PBEsol gives CuMoNb [P4/nmm, No. 129] an elastic stiffness constant C33 of 308.6 GPa, an elastic stiffness constant C44 of 60.42 GPa, a νH of 0.369, a longitudinal wave velocity of the polycrystalline aggregate of 5.590 km s⁻¹, a transverse sound velocity vt of the polycrystalline aggregate of 2.544 km s⁻¹ and an elastic-constant Debye temperature TD of 347.1 K. r2SCAN predicts that platinum monoboride [R3̄m, No. 166] (remark: metallic, and in good metals electrons carry most of the heat) has a Pugh's ductility index (B/G) of 3.13, a longitudinal sound velocity of 4.45 km s⁻¹, a shear wave velocity of 2.11 km s⁻¹, a mean sound velocity vm of 2.37 km s⁻¹, a TD of 311 K and a lower limit of lattice thermal conductivity of 0.94 W/mK. r2SCAN+rVV10 predicts that AuCN [P6mm] (at 300 K) has a median vg (heat carriers, lowest-κ direction) of 0.84 km s⁻¹ and a median heat-carrier lifetime in the least thermally conductive direction of 6.0 ps. LDA predicts that Au₂Bi₃(0001) surface [P6₃/mmc, No. 194] (6.7 Å thick film) (remark: doubtful) has a density of electronic states g(E) within roughly 0.2 eV on either side of the Fermi level of 0.815 states/eV per atom. LDA gives AuGeHfSi [P4/nmm, No. 129] a reflectivity at 589 nm of 59.81 %, an index of refraction at 589 nm of 3.590, an extinction coefficient κ (λ = 589 nm) of 3.829, an index of refraction at 193 nm of 1.374 and an extinction coefficient κ (λ = 193 nm) of 2.480. r2SCAN gives CaGeHg [P6₃mc, No. 186] a plasma energy ħω_p of 1.28 eV, an RMS Fermi velocity of 6.14 ×10⁵ m/s, a ρ0 × λ of 202 ×10⁻¹⁶ Ω m², a smallest principal plasma frequency of 0.86 eV, a maximum plasma frequency of 1.45 eV and a ρ0λ along the best axis of 168 ×10⁻¹⁶ Ω m². r2SCAN predicts that ordered Ta₀.₅Nb₀.₅Mo₃ [Amm2, No. 38] has a R at λ = 450 nm of 61 %, a R at λ = 550 nm of 60 %, a R at λ = 633 nm of 62 % and a R at λ = 650 nm of 62 %. PBEsol predicts that BeTe₂Zn [P4̄m2, No. 115] (+1.5% (001) biaxial strain, out-of-plane dimension fixed) has a static dielectric constant κ of 10. PBEsol gives ErKTe₂ [R3̄m, No. 166] a frequency of the lowest Γ-point optical mode (negative values denote imaginary frequencies) of 87.91 cm⁻¹. HSE06 predicts that GaO₆Y₃ [Cmc2₁, No. 36] (pressurized to 8 GPa) has a frequency of the lowest Γ-point optical mode (negative values denote imaginary frequencies) of 96.51 cm⁻¹. r2SCAN predicts that AgAsSeS [Pm] has a ⟨ωph⟩ of 135 cm⁻¹, a first-moment Debye temperature of 259 K, a largest gap in the phonon spectrum of 129 cm⁻¹, an energy of zero-point lattice vibrations of 25.1 meV atom⁻¹ and an isochoric specific heat capacity (298 K) of 0.323 J/(g K). r2SCAN+U and HSE06 predicts that γ-MnO2 [C2/m] has a high-frequency dielectric constant of 7.53, an ionic permittivity of 8.99, a real part of the refractive index of 2.74, a birefringence magnitude of 0.517, a reflectivity below the band gap of 0.217 and an electronic polarizability αe of 4.76 Å³ per formula unit. When MnO2 (pyrolusite, P42/mnm) is measured, the refractive index is 2.4 (at 589 nm).